{"compound": "LiInSe2", "space_group": "I4/mcm", "method": "RPBE", "conventional cell volume (16 atoms) [Å³]": 408.1}
{"compound": "Nb3Mo2Ru", "space_group": "P4/mmm", "method": "HSE06 hybrid DFT", "cell volume (6 atoms) [Å³]": 97.08, "volume per atom [Å³]": 16.18}
{"compound": "Be3PdS4", "space_group": "P42/mmc", "method": "r2SCAN meta-GGA", "volume of the conventional unit cell (16 atoms) [Å³]": 248.0}
{"compound": "LaPd2Ga2", "space_group": "P4/nmm", "method": "GGA-PBEsol", "volume of the unit cell [Å³]": 191.7, "number of atoms in the cell": 10}
{"compound": "Rh3Co4Ni", "space_group": "Pm", "method": "GGA-PBEsol", "cell volume V [Å³]": 94.49, "number of formula units Z": 1}
{"compound": "LaRhIn3", "space_group": "Pnma", "method": "r2SCAN meta-GGA", "volume of the conventional unit cell [Å³]": 480.4, "number of formula units Z": 4, "volume per atom [Å³]": 24.02}
{"compound": "Ba6Zn6Ge3Sn2Si", "space_group": "P-62m", "method": "r2SCAN meta-GGA", "volume of the unit cell [Å³]": 519.7, "number of formula units Z": 1}
{"compound": "VCu", "space_group": "P4/mmm", "method": "GGA-PBEsol", "volume of the unit cell (Z = 1) [Å³]": 24.34}
{"compound": "LaW2Ge2C", "space_group": "P4/mmm", "method": "PET-OMAD-S (machine-learned potential)", "volume of the conventional unit cell [Å³]": 100.1, "number of atoms in the cell": 6}
{"compound": "Au3In", "space_group": "Pmmn", "method": "r2SCAN meta-GGA", "unit cell volume [Å³]": 147.4, "number of atoms in the cell": 8, "volume per atom [Å³]": 18.42}
{"compound": "NdPd2Ge", "space_group": "Pnma", "method": "r2SCAN meta-GGA", "unit cell volume (16 atoms) [Å³]": 306.9}
{"compound": "W5Mo2C7", "space_group": "Cm", "method": "r2SCAN meta-GGA", "cell volume V (Z = 2) [Å³]": 291.1}
{"compound": "FePb2C6P6", "space_group": "P-3", "method": "DFT-LDA", "conventional cell volume [Å³]": 305.1, "number of atoms in the cell": 15}
{"compound": "FrAgSnCl2F4", "space_group": "C2", "method": "r2SCAN meta-GGA", "volume of the unit cell (Z = 2) [Å³]": 462.9, "volume per atom [Å³]": 25.71}
{"compound": "calcite-type GaBO3", "method": "GGA-PBE", "unit cell volume (hexagonal axes) [Å³]": 269.3, "number of formula units Z": 6}
{"compound": "HfZr2TiSi3Ge", "space_group": "Pm", "method": "PET-OMAD-S (machine-learned potential)", "unit cell volume [Å³]": 134.1, "number of formula units Z": 1}